{"compound": "SrMo2N3", "space_group": "P-6m2", "method": "r2SCAN+rVV10", "unit cell volume (Z = 1) [Å³]": 68.16}
{"compound": "SrNi2Zn3", "space_group": "P6/mmm, No. 191", "method": "LAK", "conventional cell volume [Å³]": 104.0, "number of atoms in the cell": 6, "volume per atom [Å³]": 17.33}
{"compound": "Cu2InGaTe4", "space_group": "I-42m, No. 121", "method": "LDA", "volume of the unit cell [Å³]": 447.2, "number of formula units Z": 2, "volume per atom [Å³]": 27.95}
{"compound": "NaMo2O4", "space_group": "Fd-3m, No. 227", "method": "PBEsol", "remark": "not the ground state", "unit cell volume (56 atoms) [Å³]": 680.7}
{"compound": "NiCuSe2S2", "space_group": "P2/m, No. 10", "method": "PBEsol", "unit cell volume [Å³]": 99.76, "number of atoms in the cell": 6}
{"compound": "Co3PtSi8", "space_group": "Pm-3m, No. 221", "method": "r2SCAN", "unit cell volume (Z = 1) [Å³]": 159.3}
{"compound": "IBr", "space_group": "P2_1/c, No. 14", "method": "HSE06+D3(BJ)", "remark": "doubtful: it relaxed to a cell whose proportions differ from the given one's by over 8%", "unit cell volume (Z = 8) [Å³]": 580.5}
{"compound": "ordered Mg0.75Zn0.25Se0.25S0.75", "space_group": "Pm-3m, No. 221", "method": "PBEsol", "unit-cell volume (8 atoms) [Å³]": 141.6}
{"compound": "LiCoMnO4", "space_group": "Imma, No. 74", "method": "PBE+U", "cell volume V [Å³]": 269.9, "number of formula units Z": 4}
{"compound": "MgMn2O8", "space_group": "P-3m1", "method": "PET-OMat-S+D3(BJ) (machine-learned potential)", "volume of the unit cell [Å³]": 155.0, "number of atoms in the cell": 11}
{"compound": "MgAu4Sn", "space_group": "F-43m, No. 216", "method": "HISS+SOC", "unit cell volume (Z = 4) [Å³]": 470.5}
{"compound": "Na4Ni5Nb2O12", "space_group": "P2, No. 3", "method": "r2SCAN+U", "unit cell volume [Å³]": 248.6, "number of atoms in the cell": 23}
{"compound": "LaF3", "space_group": "P6_3/mmc, No. 194", "method": "MACE-MPA-0 (machine-learned potential)", "unit cell volume [Å³]": 112.2, "number of formula units Z": 2}
{"compound": "Ni2GaSi", "space_group": "P4/mmm, No. 123", "method": "r2SCAN", "volume of the unit cell [Å³]": 45.59, "number of atoms in the cell": 4}
{"compound": "MgSc2Ge2", "space_group": "P4/mbm, No. 127", "method": "PBEsol", "volume of the unit cell [Å³]": 188.7, "number of atoms in the cell": 10}
{"compound": "SrCa2AsBr3", "space_group": "P4/mmm", "method": "LDA", "unit cell volume [Å³]": 204.9, "number of formula units Z": 1}
{"compound": "CdSiN2", "space_group": "Pna21", "method": "HSEsol", "cell volume V (16 atoms) [Å³]": 185.1, "volume per atom [Å³]": 11.57}
{"compound": "Pd3In", "space_group": "Pm-3m, No. 221", "method": "SevenNet-0 (machine-learned potential)", "volume of the unit cell (4 atoms) [Å³]": 66.21, "volume per atom [Å³]": 16.55}
{"compound": "Ca2PbO4", "space_group": "Pbam", "method": "r2SCAN+rVV10", "volume of the conventional unit cell (Z = 2) [Å³]": 191.1, "volume per atom [Å³]": 13.65}
{"compound": "CaYCdAg", "space_group": "F-43m", "method": "PBEsol", "unit cell volume [Å³]": 391.2, "number of atoms in the cell": 16}
{"compound": "MoP", "space_group": "P6_3/mmc, No. 194", "method": "PET-MAD-S 1.6 (machine-learned potential)", "unit cell volume (8 atoms) [Å³]": 115.4}
{"compound": "211 MAX phase Nb2AlC", "method": "PBE", "cell volume V (Z = 2) [Å³]": 117.3}
{"compound": "Hf2PtSi2", "space_group": "C2/m, No. 12", "method": "PBEsol", "unit cell volume (Z = 4) [Å³]": 327.9}
{"compound": "Fr2BaPbF6", "space_group": "R3", "method": "B3LYP+SOC", "volume of the conventional unit cell (hexagonal axes) [Å³]": 755.4, "number of formula units Z": 3}